First-principles data

r2SCAN0 predicts that vaterite CaCO₃ (C2 model) has a calculated least direct gap of 8.20 eV, a density of 2.69 g/cm³ and an energy above competing phases of 5 meV/atom. In experiments on CaCO3 (trigonal (marble), R-3c), the density is 2.71 g/cm³. HSE06 predicts that Ca₂NF (I4₁/amd) has a calculated least direct gap of 3.14 eV. r2SCAN gives Zn4N2Te (R3) a calculated least direct gap of 1.66 eV. r2SCAN gives Mg₃ZnGaTaO₈ (R3m) a calculated least direct gap of 3.25 eV.